First-principles data

Co8AlO4(PO4)3F4 in P1
functional: r²SCANh
energy gap at the r²SCANh level: 1.21 eV